Calculations on cubic AlKO2 with r2SCAN shifted to the HSE06 gap yield a lowest photon energy with direct absorption coefficient α_dir ≥ 10 μm⁻¹ of 6.64 eV, an α_direct at λ = 589 nm of 0.00 per μm and a photovoltaic efficiency limit of a 0.5 μm film from direct optical transitions of 0.0 %. Calculations on Ba2O28S8Si (No. 14) with hybrid DFT (HSE06) yield a calculated min. direct gap of 7.14 eV and a calculated band gap with SOC of 7.14 eV. With DFT (r2SCAN), we obtain for NaO4RbS (No. 159) an atomic volume of 17.1 Å3/atom. With DFT (r2SCAN), we obtain for Ba2LaNbO6 (No. 12) a band gap pressure coefficient of 12.0 meV/GPa, a calculated slope of Eg versus the natural logarithm of volume of -1.55 eV, a calculated hydrostatic deformation potential of the lowest direct gap (dE/d ln V) of -2.99 eV and a B of 128 GPa. Calculations on Mn2P2S7 (No. 5) (calculated at 300 K) with DFT (r2SCAN) yield a frequency below which phonons contribute 50% of κL of 34 cm-1 and a frequency below which phonons contribute 90% of κL of 72 cm-1. Calculations on the (001) monoclinic Ag2Mo2O7 surface with DFT (r2SCAN) yield a surface energy of 0.39 J/m2. Calculations on CoNi (No. 12) with DFT (r2SCAN) yield a D_calc of 9.20 g cm⁻³. Calculations on Ni2PdPtTe8 (No. 12) with HSE06+D3(BJ) yield a bulk modulus B of 80 GPa.